First-principles data

Ta2BaK2O7 (I4/mmm, no. 139) (calculated at 300 K) was studied in r2SCAN meta-GGA, where its lattice thermal conductivity equals 5.9 W/(m K), its isotopically pure lattice thermal conductivity equals 6.0 W/(m K), its lattice thermal conductivity in 100 nm grains equals 4.5 W/(m K), its lattice thermal diffusivity equals 2.6 mm²/s, its isochoric heat capacity equals 2.30 MJ/(m³ K) and its heat capacity weighted anharmonic linewidth percent of frequency equals 2.0.
Within DFT-LDA, Ga2S3 (Imm2, no. 44) ((001)-plane biaxial strain: +1%, cell clamped out of plane) is found to have an energy relative to the unstrained cell of 0.926 meV/atom and a mean in-plane stress, positive in tension of 1.032 GPa.
Within r2SCAN meta-GGA, RhSc2Y (Pnma, no. 62) is found to have a nearest neighbours (Sc–Rh) of 2.64 Å and a nearest neighbours (Y–Rh) of 2.74 Å.
Within r2SCAN meta-GGA, SnPt6Cr (P4/mmm, no. 123) is found to have a reflectance (450 nm) of 63 %, a reflectance (550 nm) of 58 %, a reflectance (633 nm) of 61 % and a reflectance (650 nm) of 62 %.
Within r2SCAN meta-GGA, Al2Pd4La3 (C2/m, no. 12) is found to have a colour CIELAB (L*) of 77, a colour CIELAB (a*) of 3, a colour CIELAB (b*) of 10 and a colour CIELAB (C*) of 10.
Within r2SCAN+rVV10 with HSE06 band edges, Os(0001) on LaScO3(001) (orthorhombic perovskite structure) is found to have an electron barrier of 2.37 eV.
Within r2SCAN meta-GGA, Cu2ZrHfSi4 (P4mm, no. 99) is found to have a states at Fermi level with spin-orbit coupling of 0.35 per eV per atom and a cohesive energy with spin-orbit coupling of 5.26 eV/atom.
Within r2SCAN meta-GGA, Ni7La3Ge4 (C2/m, no. 12) is found to have a width of hyperbolic range of 0.00 eV and a mean interband ε2 from 800 to 2500 nm of 36.
Within r2SCAN meta-GGA, ZnPtTi (Cmcm, no. 63) is found to have a formation energy of -0.79 eV per atom.
Within r2SCAN meta-GGA, Cu6ZnO8 (Fm-3m) is found to have an elastic constant (C11) of 209 GPa, an elastic constant (C12) of 124 GPa and an elastic constant (C44) of 31.4 GPa.
InAgMg14 (P4/mmm, no. 123) was studied in r2SCAN meta-GGA, where its formation energy equals -0.03 eV per atom.
A C dopant on a N site in PtN2S2 (C2/m, no. 12) was studied in r2SCAN+rVV10 with HSE06 band edges, where its transition level above valence band (+1/0) equals 1.49 eV, its transition level below conduction band (+1/0) equals 1.18 eV, its transition level above valence band (0/-1) equals 1.95 eV and its transition level below conduction band (0/-1) equals 0.72 eV.
Al3Ta2Hf2 (P6/mmm, no. 191) was studied in HISS, where its lowest optical phonon at the zone centre (negative if imaginary) equals 81.07 cm⁻¹.
Hole carriers in SnLi2S3 (C2/c, no. 15) was studied in HSE06 with spin–orbit coupling, where its Seebeck coefficient at 900 K (doping 1e+18 per cm³) equals 806 μV/K, its Seebeck coefficient at 900 K (doping 1e+19 per cm³) equals 607 μV/K, its Seebeck coefficient at 900 K (doping 1e+20 per cm³) equals 410 μV/K and its Seebeck coefficient at 900 K (doping 1e+21 per cm³) equals 217 μV/K.
AuPdCs2O4 (Amm2, no. 38) was studied in r2SCAN meta-GGA, where its energy above hull equals 27 meV/atom, its cohesive energy equals 3.45 eV/atom, its density equals 5.38 g/cm³ and its formation energy with spin-orbit coupling equals -0.933 eV/atom.
Within r2SCAN+rVV10, P3121 Te(10-10) with a P63mc AlN(10-10) overlayer is found to have a work of separation of 0.729 J/m², a shortest distance across of 2.07 Å and an interface dipole of 0.172 eV.
Pt3Rh2Ta3 (Immm, no. 71) was studied in r2SCAN meta-GGA, where its unscreened plasma energy of free electrons equals 4.53 eV, its least unscreened plasma energy over polarisations equals 3.18 eV, its lowest plasmon equals 13.79 eV, its sunlight absorbed by an opaque piece equals 39 %, its daylight through a 10 nm film equals 15 % and its width of hyperbolic range equals 0.00 eV.
L12 Rh3Ta was studied in revPBE+D3, where its formation energy equals -0.63 eV per atom.
Within r2SCAN meta-GGA, Ba3OTe2 (P4/nmm) is found to have a bulk modulus of 36 GPa.
Within SOGGA, Cu3HfS4 (P-43m, no. 215) is found to have a volume of 20.0 Å³ per atom.
Electrons as charge carriers in IrSi3P3 (P21, no. 4) was studied in r2SCAN with spin–orbit coupling, where its highest power factor over relaxation time (with a coefficient of at least 100 microvolt per K, 300 K) equals 13 ×10¹⁰ W/(m K² s).
YOF (Pnma, no. 62) (calculated at 600 K) was studied in r2SCAN meta-GGA, where its cubic forces at classical thermal displacements percent of harmonic equals 20, its four phonon percent of heat carrying phonons scattering equals 10 and its tunnelling percent of conductivity equals 12.
C8H10N8O4Zn2 (C2/c) was studied in r2SCAN+rVV10, where its electron density of states mass equals 5.1 m_e, its effective density of conduction states at 300 K equals 2.9e+20 per cm³, its distance to the next conduction band equals 0.00 eV, its hole mass equals 20 m_e, its hole density of states mass equals 14 m_e and its effective density of valence states at 300 K equals 1.3e+21 per cm³.
Within r2SCAN+D3(BJ), C6H6IP (P21/m, no. 11) is found to have a volume of 13.4 Å³ per atom.
Within MVS, Bi2Pb7 (P-31m, no. 162) (under biaxial strain of -2.4% in the (0001) plane) (remark: doubtful: the k-mesh, or the interpolation on it, may be too coarse) is found to have a density of states within about 0.2 eV of the Fermi level of 0.642 states/eV per atom.
Within r2SCAN with spin–orbit coupling, stannite-type GaZn2CuSe4 (remark: The undoped crystal's own electrons and holes change the coefficient by 10 μV/K or more up to 10¹⁸ per cm³ at 900 K, and the second set's often at heavier doping and lower temperature too. Those values hang on the gap, and on giving electrons and holes the same relaxation time. r2SCAN usually makes a gap too narrow. HSE06 gives these bands a gap of 1.73 eV) is found to have a undoped conductivity over relaxation time (a, 600 K) of 0.00026 ×10¹⁸ per Ω m s, a undoped conductivity over relaxation time (a, 900 K) of 0.013 ×10¹⁸ per Ω m s, a undoped conductivity over relaxation time (c, 600 K) of 0.00026 ×10¹⁸ per Ω m s and a undoped conductivity over relaxation time (c, 900 K) of 0.014 ×10¹⁸ per Ω m s.
filled skutterudite Ru4LaAs12 was studied in r2SCAN meta-GGA, where its mean on site force constant (La) equals 53 N/m, its mean on site force constant (Ru) equals 255 N/m and its mean on site force constant (As) equals 170 N/m.
Within r2SCAN+rVV10 with HSE06 band edges, an interstitial H atom in rhombohedral MoS2 is found to have a zero phonon line (hole capture at charge 0) of 0.94 eV and a relaxation energy (hole capture at charge 0) of 0.55 eV.
Within r2SCAN with HSE06 band edges, the Na vacancy in TiNaCsO3 (Cmcm, no. 63) (remark: further charges may be stable) is found to have an emission width at 300 K (electron capture at charge 0) of 0.78 eV.
Sn2AlNb5 (I4/mcm, no. 140) was studied in r2SCAN meta-GGA, where its density equals 8.19 g/cm³, its energy above competing phases equals -29 meV/atom, its cohesive energy equals 5.57 eV/atom and its states at Fermi level equals 0.57 per eV per atom.
Within r2SCAN meta-GGA, SrAl2O(BO3)2 (R-3c) is found to have a shear modulus of 33.9 GPa, a Young's modulus of 91.7 GPa, a Poisson ratio of 0.35, a density of 2.73 g/cm³, a hydrostatic bulk modulus of 103 GPa and a universal anisotropy index of 2.9.
Ga2In2BAs5 (I-4m2, no. 119) was studied in PET-OMAD-S+D3(BJ) (machine-learned potential), where its volume equals 22.0 Å³ per atom.